Calculated properties

Crystal; Symmetry; Case; Theory; Remark; Result
FrTlF2; No. 12; -; DFT-r2SCAN; -; "electron density of states mass 1.1 m_e; effective density of conduction states at 300 K 2.8e+19 per cm³; distance to the next conduction band 0.34 eV; hole mass 2.0 m_e; hole density of states mass 3.8 m_e; effective density of valence states at 300 K 1.9e+20 per cm³"
Ba7SrAu3; No. 156; -; r²SCAN+rVV10; -; "exfoliation energy 33.5 meV/Å²; exfoliation energy 227 meV/atom; exfoliation energy from a better stacking 34.8 meV/Å²; layer states at Fermi level 0.93 per eV per atom; layer work function 2.47 eV"
Rb2TlPO4; No. 44; -; DFT-PBEsol; -; "lowest optical phonon at the zone centre (negative if imaginary) 27.48 cm⁻¹; mean electronic relative permittivity 3.256; long-wavelength refractive index (mean over directions) 1.805"
La4CoSi; P-1; -; DFT-r2SCAN; -; "electrons per atom (filled shells, La 5d) 2.2; band centre from the Fermi level (filled shells, La 5d) -1.47 eV; electrons per atom (filled shells, La 4f) 0.2; band centre from the Fermi level (filled shells, La 4f) -1.23 eV; electrons per atom (filled shells, Co 3d) 7.9; band centre from the Fermi level (filled shells, Co 3d) -1.75 eV"
NaLiVBr6; No. 5; -; r²SCAN+U+rVV10; -; "electron density of states mass 1.7 m_e; effective density of conduction states at 300 K 5.4e+19 per cm³; distance to the next conduction band of its spin 0.02 eV; distance to the conduction bottom of the other spin 1.09 eV; hole mass 2.0 m_e; hole density of states mass 1.2 m_e"
Rh2ZnGa; P4/mmm; (110) surface; DFT-r2SCAN; -; work function 4.74 eV
La2Ir3Al9; No. 63; -; DFT-r2SCAN; -; "nearest neighbours (Ir–Al) 2.61 Å; nearest neighbours (La–Al) 3.10 Å"
Na2CuF6; P21/c; -; DFT-r2SCAN; -; "field gradient Vzz (Na) -0.32 ×10²¹ V/m²; field gradient's asymmetry (Na) 0.67; quadrupole coupling size (Na) 0.809 MHz; highest NQR line (Na) 0.434 MHz; field gradient Vzz (Cu) -12.4 ×10²¹ V/m²; field gradient's asymmetry (Cu) 0.64"
NaVTcS3; No. 2; -; DFT-r2SCAN; -; "electron density of states mass 1.9 m_e; effective density of conduction states at 300 K 6.4e+19 per cm³; distance to the next conduction band of its spin 0.31 eV; hole mass 2.9 m_e; hole density of states mass 6.3 m_e; effective density of valence states at 300 K 3.9e+20 per cm³"
cryolite-type Na3NiF6; -; -; r²SCAN+U; -; density 3.34 g/cm³
TbBi2O4Br; P4/mmm; O vacancy; r²SCAN with HSE06 band edges; further charges may be stable; "unpaired electrons (charge +2) 0.00; unpaired electrons (charge +1) 1"
Mg15V; No. 187; -; DFT-r2SCAN; -; largest spin moment within a sphere 3.08 μB